DFT results

Within r2SCAN shifted to the HSE06 gap, NaSbF6 (Fm-3m) is found to have an optical absorption edge at 10 μm⁻¹ (direct transitions only) of 8.59 eV, a direct contribution to the absorption coefficient at 589 nm of 0.00 per μm and an ideal solar cell efficiency for a 0.5 μm thick absorber with direct absorption only of 0.0 %. cristobalite-type BPO4(112) surface (I-4) (half a plane of O termination above BP, from the bulk band edges) was studied in r²SCAN, where its VBM depth below vacuum equals 11.3 eV. InTiMoO6 (P42nm) was studied in r2SCAN+U, where its E_above_hull equals 30 meV per atom and its density equals 5.70 g cm⁻³. LaTiSe3 (Pnma) was studied in r²SCAN, where its Neel temperature equals 48 K, its magnetic ordering temperature in the mean-field approximation equals 85 K, its TCW equals -63 K, its magnon bandwidth equals 50 meV, its highest magnon speed equals 22 km s⁻¹ and its slowest magnon speed equals 7.2 km s⁻¹.